According to HSE06 hybrid DFT, the Ge–N complex (Ge_La–N_O) in hexagonal lanthana (remark: Ge_La–N_O(+6) may not be converged; Ge_La–N_O(+5) may not be converged) has a charge-state transition level (6+/5+) referenced to the VBM of 1.32 eV and a charge-state transition level (6+/5+) under the CBM of 3.99 eV.
At the r2SCAN meta-GGA level, cubic Pu2CeN4 (No. 227) shows an electron DOS mass m_de of 1.1 m0, a conduction band effective density of states N_c at 300 K of 2.8e+19 cm^-3, a spacing of the two lowest conduction bands in the spin channel of the CBM of 0.11 eV, an effective mass of holes of 1.7 m0, a valence-band density-of-states effective mass of 2.3 m0 and a N_v at 300 K of 8.9e+19 cm^-3.
At the PET-OMat-S (machine-learned potential) level, RuNiGaAl (Pmmm) shows an average volume per atom of 13.0 A^3/atom.
At the r2SCAN meta-GGA level, a random alloy of ZrGe0.65Si0.35O4 (I41/a) shows an E_form of -2.99 eV per atom.
At the r²SCAN+rVV10 with HSE06 band edges level, the TiO2(112) (I41/amd)/t-ZrO2(100) interface shows a valence band step from ZrO2 to TiO2 of -0.433 eV and a conduction band step from ZrO2 to TiO2 of -2.53 eV.
At the r²SCAN+U level, manaksite (MnNaKSi4O10) shows a shear elastic modulus of 30.4 GPa, a Young's modulus of 76.0 GPa, a Poisson ratio (ν) of 0.25, a density of 2.73 g cm⁻³, a bulk modulus of elasticity of 39.4 GPa and a universal anisotropy factor A_U of 2.4. Measurements on MnNaKSi4O10 (P-1) find a density of 2.71 g/cm³ (manaksite, calculated from X-ray cell).
According to HSE06 hybrid DFT, a missing B atom (v_B) in hexagonal Tb3WO9B (No. 173) (remark: 4f levels left out) has a charge-state transition level (3+/2+) referenced to the VBM of 0.66 eV, a charge-state transition level (3+/2+) under the CBM of 4.20 eV, a charge-state transition level (2+/+) referenced to the VBM of 1.18 eV, a charge-state transition level (2+/+) under the CBM of 3.68 eV, a charge-state transition level (+/-) referenced to the VBM of 2.47 eV and a charge-state transition level (+/-) under the CBM of 2.39 eV.
At the HSE06 hybrid DFT level, the (11-20) face of trigonal Pd2ZrO6 (No. 162) (5.1 Å film) shows a surface energy of 1.47 J/m².
According to rev-vdW-DF2, rhombohedral TaS2 (tantalum disulfide) (No. 166) (at 1 GPa) has a D(E) averaged from about 0.2 eV below to about 0.2 eV above E_F of 0.493 states/eV per atom.
At the r2SCAN meta-GGA level, orthorhombic ZnAgLa (No. 44) shows a real relative permittivity (n² − k²) at 633 nm of -10 and an imaginary relative permittivity (2nk) at 633 nm of 15.
According to rVV10, trigonal WNbSSe3 (No. 156) (remark: without LO-TO splitting) has a highest optical phonon frequency at Γ of 362 1/cm.
At the DFT (PBEsol) level, rhombohedral HfSeH2 (No. 160) shows a bulk modulus of 115 GPa.
According to r2SCAN meta-GGA, Ca2MnN3 (C2/c) (at 300 K) has a 3rd-order/2nd-order force ratio in percent for thermal displacements with classical statistics of 15, a four-phonon scattering as a percentage of all scattering of heat-carrying phonons of 17 and a percentage of κ_lat carried by phonon coherences of 26.
According to r²SCAN+rVV10, CuC5NH3I4 (P-1) has a shortest I–I bond length of 2.76 Å.
At the r²SCAN+rVV10 level, the (11-1) face of monoclinic C2H4O6P2Sn2 (No. 14) (outermost layer Sn (out of SnC), subsurface O, O, a half layer of O, P, HO, Sn, H, H2PO2, C (out of SnC) and C) shows a computed band gap energy at the crystal face of 2.67 eV.
According to Slack's formula on r²SCAN's elastic constants, orthorhombic Zn2PN3 (No. 36) has a lattice thermal conductivity at 300 K from the Slack model of 16.9 W/m·K.
At the r²SCAN with HSE06 band edges level, Co incorporated on the Mg sublattice (Co_Mg) in tetragonal Mg3SrSiN4 (No. 88) (site 16f at 0.02 0.41 0.56) shows a 0–0 transition energy for electron capture starting from charge state +1 of 2.46 eV, a Franck-Condon shift d_FC for capture of an electron by a center of charge +1 of 0.70 eV, a mean energy of the phonons coupled to electron capture by a center of charge +1 of 77 meV, a lower bound on the electron–phonon coupling strength (Huang–Rhys S) for electron capture at defect charge +1 of 9.1, a configuration-coordinate crossing-point barrier for electron capture by the +1 charge state of 1.11 eV and a PL peak position for radiative electron capture by the +1 charge state of 1.76 eV.
At the r2SCAN meta-GGA level, orthorhombic Ga2Y3La (No. 26) shows a magnetic moment of 0.33 μB/atom.
At the r2SCAN meta-GGA level, monoclinic OsSr3LiO6 (No. 15) shows an average volume per atom of 14.7 A^3/atom.
At the DFT (PBEsol) level, orthorhombic Al4InP5 (No. 44) shows an E_form of -0.50 eV per atom.
According to r²SCAN+SOC, LaTaO4 (Cmc21) (+3% biaxial strain in the (100) plane) has a computed energy gap of 4.05 eV.
At the r2SCAN meta-GGA level, the Be–Sn complex (Be_C–Sn_C) in diamond (carbon) shows a charge-state transition level (+/0) referenced to the VBM of 0.20 eV, a charge-state transition level (0/-) referenced to the VBM of 4.37 eV and a charge-state transition level (-/2-) referenced to the VBM of 4.78 eV.
At the HSE06 hybrid DFT level, trigonal Cd2NaCsAs2 (No. 164) shows a density of 5.114 g cm⁻³, a mean NN distance of 2.937 Å, a lattice parameter a of 4.589 Å, a lattice parameter c of 9.445 Å and a mean Na-site bond distance (CN = 12) of 3.196 Å.
According to r²SCAN+rVV10, D03 LaMg3(110) on top of fcc Cu(110), coincidence cell 4 has a W_sep of 2.47 J/m², a smallest cross-interface atomic separation of 2.48 Å and a contact potential across the interface of -0.962 eV.
According to DFT (PBEsol), Zr2Ni12Si7 (P-3) (-3.6% biaxial strain in the (11-20) plane) has a D(E) averaged from about 0.4 eV below to about 0.4 eV above E_F of 0.491 states/eV per atom, an E_strain of 30.21 meV/atom and a mean biaxial stress (tension positive) of -11.54 GPa.
At the PBEsol+DMFT level, monoclinic Sn2MoHfSe8 (No. 12) (-2.25% biaxial strain in the (010) plane, other dimensions held) shows a largest lasting magnetic moment of any d shell in the paramagnetic regime of 1.267 Bohr magnetons, a largest instantaneous d-shell magnetic moment of 2.140 Bohr magnetons and a quasi-particle mass in units of the bare band mass of 1.901.
At the DFT (PBEsol) level, tetragonal Pt2TiScCa (No. 119) shows an electrical resistivity at 300 K of 48.3 μΩ-cm.
According to HSE06+BSE, orthorhombic TiLiKRbOF5 (No. 44) has a binding energy E_bind of the lowest momentum-direct exciton of 4.105 eV.
At the r²SCAN with HSE06 band edges level, a Mo antisite on the Te site (Mo_Te) in monoclinic Zn2MoO7Te (No. 4) (in the growth that favours it most) shows a formation energy at the VBM for charge state +2 of -2.98 eV, a formation energy at the VBM for charge state 0 of 3.05 eV, a formation energy at the VBM for charge state -1 of 7.26 eV, a formation energy at the VBM for charge state -2 of 12.23 eV and a formation energy at the VBM for charge state -3 of 17.08 eV.
At the HSE06+D3(BJ) level, monoclinic H2VO3 (No. 15) (spins alternating (001) planes) shows a magnetic moment of 0.00 μB/atom.
According to r²SCAN and HSE06, triclinic CuNb2O6 (copper niobate) (No. 2) has a static relative permittivity of 15.1. When CuNb2O6 (phase not stated) is measured, the static permittivity is 17.1 (ceramic, at 7.4 GHz).
According to r²SCAN+rVV10, Cmc21 Ge2ON2(110) on P31c Si3N4(10-10) has a W_sep of 2.43 J/m², a smallest cross-interface atomic separation of 1.71 Å and an interface dipole potential of 0.824 eV.